AgSb2O6 (C2/m)
functional: r2SCAN
remark: has imaginary modes; may be too low, without LO-TO splitting
maximum phonon wavenumber: 676 1/cm

ErAu (Pm-3m)
functional: r2SCAN
free-carrier plasma frequency: 5.84 eV
rms band velocity at the Fermi level: 7.95 ×10⁵ m/s
interconnect figure of merit ρλ: 12.0 ×10⁻¹⁶ Ω m²